Simulation summary

We ran r2SCAN meta-GGA on Nd₃Sb₅O₁₂ (No. 217) (remark: without LO-TO splitting) and found that its maximum zone-center phonon frequency (no LO-TO splitting) is 684 cm^-1.
We ran TASK on ErTeBr (No. 59) (on the lattice of ErSeBr) and found that its theoretical band gap Eg is 0.00 eV.
When Tl2Ti2O7 (C2/m) is calculated with r2SCAN meta-GGA, the electron effective mass at 20° from the a axis is 0.46 m0, the electron effective mass at 20° from c* is 1.3 m0 and the me* along b is 1.3 m0.
When ZrGeO₃ (No. 148) is calculated with AMSET without the carriers' screening of phonons (r2SCAN's bands fitted to HSE06's, with spin-orbit coupling), the relative contribution of polar optical phonons to hole scattering in the pure crystal at 600 K is 100 %, the p-type power factor anisotropy at 600 K (AMSET, best-axis peak over worst-axis value at the same doping) is 1.5, the p-type PF_max (AMSET, best axis, 600 K) is 2.3 μW/(cm K²), the electrical conductivity σ computed with AMSET for 10¹⁹ cm⁻³ hole doping at 600 K is 13 S/cm and the hole drift mobility μ computed using AMSET at a carrier density of 10¹⁹ cm⁻³ and 600 K is 8 cm²/(V s).
We ran r2SCAN+U on NaFePO₄ (No. 14) (remark: without LO-TO splitting) and found that its maximum zone-center phonon frequency (no LO-TO splitting) is 1137 cm^-1.
When Ti₂MnFePt₂Al₂ (No. 115) is calculated with r2SCAN meta-GGA (remark: metallic, and in good metals electrons carry most of the heat), the K/G is 1.91, the longitudinal sound velocity is 5.82 km/s, the vt is 3.23 km/s, the average sound speed v_avg is 3.60 km/s, the ΘD is 448 K and the minimal lattice thermal conductivity (k_min) is 1.2 W/(m K).
When CrS₂ (No. 227) is calculated with r2SCAN meta-GGA, the abs. cross section per particle volume (small sphere in water, 400–700 nm) is 12 μm²/μm³ and the abs. cross section per particle volume (small sphere in water, 700–1350 nm) is 15 μm²/μm³.
We ran r2SCAN meta-GGA on a (0001) film of Sc₃Rh₂ (about 11 Å thick, with Zr for the outermost Sc) and found that its work function φ is 2.75 eV.
We ran r2SCAN meta-GGA on BaCa₂Ga (No. 63) and found that its ⟨V_Bader⟩(Ba) is 38.6 Å3, its ⟨V_Bader⟩(Ca) is 25.6 Å3 and its ⟨V_Bader⟩(Ga) is 61.4 Å3.
When La2CuAl6Si4 (R-3m) is calculated with r2SCAN meta-GGA, the plasma frequency is 3.62 eV, the RMS Fermi velocity is 6.57 ×10⁵ m/s, the resistivity–mean free path product (ρλ) is 25.3 ×10⁻¹⁶ Ω m², the lowest plasma frequency ωp is 1.71 eV, the ωp,max is 4.27 eV and the resistivity–mean free path product along the best axis is 18.4 ×10⁻¹⁶ Ω m².
We ran r2SCAN+U shifted to the HSE06 gap on NiMoO(PO₄)₂ (No. 62) and found that its index of refraction along a at a wavelength of 589 nm is 2.38, its refractive index along the b axis at 589 nm is 2.00 and its real part of the refractive index for E ∥ c at 589 nm is 2.03.
When HfS₂ (0001) with a La₂SiO₅ (10-1) overlayer is calculated with r2SCAN+rVV10, the work of separation (WoS) is 0.34 J m⁻², the shortest distance across the interface is 2.92 Å and the interface dipole Δ is 0.14 eV.